When CaInBr$_{3}$ (Cmcm) is calculated with LDA, the average volume per atom is 29 Å³/atom.
When Mn$_{2}$BiTe (Pnma) is calculated with r²SCAN, the enthalpy of formation is -0.2 eV atom⁻¹.
We ran r²SCAN+rVV10 on a NiAl(110)/TiSi$_{2}$(010) (C49 type) stack (remark: this method failed its lab check) and found that its ideal work of separation (W$_{sep}$) is 2.94 J m-2, its work of adhesion (capped at twice the metal surface energy) is 2.94 J m-2 and its wetting angle θ is 62 °.
We ran r²SCAN+rVV10 on Cs$_{2}$KNaS$_{2}$ (Ibam) and found that its E$_{hull}$ is 21 meV/atom, its cohesive energy per atom is 2.92 eV atom⁻¹ and its mass per unit volume is 3.36 g/cm3.
We ran r²SCAN on the 119Sn Mössbauer spectrum of Mg8PtSn2 (Immm) and found that its Sn isomer shift relative to CaSnO$_{3}$ or SnO$_{2}$ is 1.95 mm/s, its quadrupole splitting ΔE$_{Q}$ of Sn is -0.19 mm/s, its zz component of the Sn electric-field-gradient tensor in its principal axis system is 2.06 ×10²¹ V/m² and its Sn quadrupolar asymmetry parameter η$_{Q}$ is 0.86.
When Co$_{2}$(SeO$_{3}$)F$_{2}$ (Pnma) is calculated with r²SCAN+U, the E$_{hull}$ is 0.0 meV/atom and the mass per unit volume is 4.82 g/cm3.
When Ca$_{3}$ZnO$_{4}$ (P4/mmm) is calculated with r²SCAN, the B/G ratio is 1.55, the longitudinal acoustic velocity is 7.53 km s⁻¹, the shear wave velocity is 4.43 km s⁻¹, the mean acoustic wave velocity is 4.91 km s⁻¹, the Debye temperature is 625 K and the minimum lattice thermal conductivity is 1.7 W m⁻¹ K⁻¹.
We ran r²SCAN+rVV10 on DyPaSe$_{4}$ (C2/m) and found that its intralayer electron effective mass is 4.2 m0, its m*$_{DOS}$ (electrons) is 10 m0, its N$_{C}$ (300 K) is 8.5e+20 cm^-3, its splitting between the lowest and second-lowest conduction bands is 0.00 eV, its hole effective mass is 0.65 m0 and its in-plane m$_{h}$* is 0.58 m0.
When SrCu$_{6}$Zn$_{6}$ (Immm) is calculated with r²SCAN, the ⟨q$_{Bader}$⟩(Sr) is 1.33 e, the ⟨q$_{Bader}$⟩(Cu) is -0.26 e and the ⟨q$_{Bader}$⟩(Zn) is 0.04 e.
When an AgNiPd$_{2}$O$_{6}$(120) slab (Cmmm) is calculated with r²SCAN, the surface formation energy is 1.5 J m-2.
We ran r²SCAN on NbVCu$_{2}$Si$_{4}$ (P4mm) and found that its shear modulus of elasticity is 115 GPa, its Young modulus is 281 GPa, its Poisson's ratio (μ) is 0.23, its mass per unit volume is 6.01 g/cm3, its B is 170 GPa and its universal elastic anisotropy (A$_{U}$) is 0.21.
When a Hf$_{Mo}$ center (next to 1 Mo, 3 Ta and 4 W) in Ta$_{2}$W$_{3}$Mo$_{4}$ (P$\bar{3}$m1) (1 out of 16) is calculated with GGA-PBEsol, the DOS near E$_{F}$ (about ±0.4 eV) is 0.456 states/eV per atom.
When Tl$_{3}$Sc$_{2}$CrSe$_{6}$ (C2/m) is calculated with r²SCAN+rVV10, the m*$_{DOS}$ (electrons) is 3.6 m0, the N$_{C}$ (300 K) is 1.7e+20 cm^-3, the ΔE to next CB (same spin) is 0.05 eV, the hole effective mass is 0.28 m0, the hole density-of-states effective mass is 0.34 m0 and the 300 K effective density of valence-band states N$_{V}$ is 4.9e+18 cm^-3.
When Rb$_{3}$Na(SeO$_{3}$)$_{2}$ (P$\bar{3}$m1) is calculated with r²SCAN, the zz component of the Na electric-field-gradient tensor in its principal axis system is -0.076 ×10²¹ V/m², the Na quadrupolar asymmetry parameter η$_{Q}$ is 0.00, the magnitude of the Na quadrupole coupling constant is 0.192 MHz, the max. NQR freq. (Na) is 0.096 MHz, the zz component of the Se electric-field-gradient tensor in its principal axis system is -32.2 ×10²¹ V/m² and the Se quadrupolar asymmetry parameter η$_{Q}$ is 0.00.
When ScRh$_{2}$Pt (P4/mmm) is calculated with r²SCAN, the volume-normalised absorption cross-section of a small spherical particle in water over 400–700 nm is 13 μm²/μm³ and the volume-normalised absorption cross-section of a small spherical particle in water over 700–1350 nm is 3.0 μm²/μm³.
We ran r²SCAN on SiO$_{2}$ (silica) (C222$_{1}$) and found that its m$_{h}$* along c is 1.4 m0 and its hole effective mass along the a axis is 2.9 m0.
When CCl$_{3}$F$_{3}$Si (C2/m) (at a pressure of 2 GPa) is calculated with r²SCAN+D3(BJ) (remark: without LO-TO splitting), the top zone-centre optical mode is 1211 cm^-1.
We ran PBEsol+DMFT on a neutral Li$_{i}$ center in V$_{2}$SnO$_{6}$ (P$\bar{3}$1m) (27-atom supercell) and found that its largest long-lived d-shell local moment in the paramagnetic state is 0.859 Bohr magnetons and its largest instantaneous d-electron local moment is 1.623 Bohr magnetons.
We ran r²SCAN+U shifted to the HSE06 gap on Ba$_{2}$ScMoO$_{6}$ (I4/mmm) and found that its theoretical optical absorption onset relative to E$_{g}$ is 1.61 eV, its photon energy at which the direct absorption coefficient reaches 10 μm⁻¹ is 3.09 eV, its direct absorption coefficient at 589 nm is 0.071 per μm and its ideal solar conversion efficiency of a 0.5 micron thick PV cell without phonon-assisted absorption is 4.9 %.
When YGaO$_{3}$ (C2/c) is calculated with r²SCAN, the Y 4d PDOS per atom integrated over occupied states is 1.1, the yttrium 4d band centre (filled states only, valence band top at zero) is -2.38 eV, the Ga 4s PDOS per atom integrated over occupied states is 0.5, the gallium 4s band centre (filled states only, valence band top at zero) is -5.28 eV, the Ga 4p PDOS per atom integrated over occupied states is 0.8 and the gallium 4p band centre (filled states only, valence band top at zero) is -3.02 eV.
We ran rVV10 on C15 ZrCr2 (Fd-3m) and found that its enthalpy of formation is 0.0 eV atom⁻¹.
When a zinc-blende ZnTe(110)/tetragonal AgGaS$_{2}$(101) junction is calculated with r²SCAN+rVV10, the separation work is 0.59 J m-2, the shortest nearest-neighbor distance across the interface is 2.32 Å and the interfacial dipole shift is -0.22 eV.
When Co4Ni4Cu (I4/mmm) is calculated with r²SCAN, the theoretical band gap is 0.0 eV.
When a Mg$_{Sn}$ center in MgZnSn$_{2}$As$_{4}$ (I$\bar{4}$) (2d site at (0, 0.5, 0.75)) is calculated with r²SCAN+rVV10 with HSE06 band edges (remark: further charges may be stable), the (-/2-) CTL above the VBM is 0.32 eV and the (-/2-) CTL below the CBM is 0.65 eV.